{"compound": "Cs2HgSnCl6", "space_group": "Fm-3m", "method": "r²SCAN+rVV10", "EFG V_zz (Cs) [×10²¹ V/m²]": 0.00, "EFG V_zz (Hg) [×10²¹ V/m²]": 0.00, "EFG V_zz (Sn) [×10²¹ V/m²]": 0.00, "EFG V_zz (Cl) [×10²¹ V/m²]": 13.2, "asymmetry parameter of the electric field gradient at Cl": 0.00, "magnitude of e²qQ/h at the Cl site [MHz]": 26.0}
{"compound": "Fr2RbCmCl6", "space_group": "Fm-3m", "method": "r²SCAN+rVV10", "chlorine 3p band centre (filled states only, valence band top at zero) [eV]": -1.44}
{"compound": "Fe2VGe", "space_group": "Fm-3m", "method": "r²SCAN", "B_0 [GPa]": 182}
{"compound": "C12H8Br2CuN4Se2", "space_group": "P-1", "method": "r²SCAN+rVV10", "number of electrons in occupied 1s states per H atom": 0.7, "hydrogen 1s band centre (filled states only, valence band top at zero) [eV]": -5.91, "number of electrons in occupied 4p states per Se atom": 3.1, "selenium 4p band centre (filled states only, valence band top at zero) [eV]": -3.77, "number of electrons in occupied 4p states per Br atom": 5.6, "bromine 4p band centre (filled states only, valence band top at zero) [eV]": -1.36}
{"compound": "rhombohedral K2NaVI6", "space_group": "R-3", "method": "r²SCAN+U+rVV10", "calculated direct band gap [eV]": 0.96, "calculated band gap in the presence of spin-orbit coupling [eV]": 0.74}
{"compound": "tetragonal La5AgS8", "space_group": "I-4", "system": "biaxially strained by +0.8% in the (100) plane", "method": "GGA-PBEsol", "cell volume per atom [A^3/atom]": 23}
{"compound": "SrNb5O8", "space_group": "P4/m", "method": "r²SCAN", "unscreened free-electron (Drude) plasma energy [eV]": 2.37, "minimum principal-axis bare plasma energy ħω_p,min [eV]": 2.16, "lowest plasmon excitation energy [eV]": 3.05, "interband absorption edge [eV]": 0.55, "transparency bandwidth above the plasmon resonance [eV]": 0.00, "solar absorptivity of the opaque material [%]": 65}
{"compound": "MnO2(100)/tetragonal BaTiO3(100) stack", "method": "r²SCAN+rVV10", "work of interfacial separation [J/m2]": 1.34, "minimum distance across the interface d_min [Å]": 1.89, "interface dipole barrier [eV]": 1.37}
{"compound": "orthorhombic Sr2Si", "method": "r²SCAN", "highest infrared-active longitudinal optical mode frequency [cm-1]": 252}
{"compound": "hexagonal HfPdAs", "space_group": "P-62m", "system": "(10-10) face, t_film = 5.7 Å", "method": "GGA-PBEsol", "WF [eV]": 3.8}
{"compound": "spinel ZnGa2O4", "method": "HSE", "calculated bandgap [eV]": 4.3}
{"compound": "orthorhombic W2Mo", "space_group": "Fmmm", "method": "r²SCAN", "ρ × λ (worst axis) [×10⁻¹⁶ Ω m²]": 9.51}